r2SCAN+rVV10 gives tetragonal Bi$_{2}$Pd a mean Bader charge (Pd) of -0.44 e and a mean Bader charge (Bi) of 0.22 e.

r2SCAN shifted to the HSE06 gap predicts that Ba2PtH6 (Cmce) has a theoretical onset above band gap of 0.03 eV, an onset of direct absorption at 10 per μm of 2.80 eV, a direct absorption at 589 nm of 0.00 per μm and an efficiency of an ideal solar cell 0.5 μm thick by direct absorption of 8.2 %.

DFT (r2SCAN) gives orthorhombic Cu$_{5}$GaLa$_{12}$ (Immm) a plasma frequency of 2.05 eV, a rms Fermi velocity of 1.91 ×10⁵ m/s, a resistivity times mean free path of 24.5 ×10⁻¹⁶ Ω m², a lowest plasma frequency of 1.84 eV, a highest plasma frequency of 2.38 eV and a resistivity times mean free path along best axis of 19.2 ×10⁻¹⁶ Ω m².

r2SCAN+rVV10 predicts that monoclinic C$_{9}$H$_{6}$F$_{3}$NOS (P2$_{1}$) has an energy above hull of 281 meV/atom, a cohesive energy of 5.04 eV/atom and a density of 1.70 g/cm³.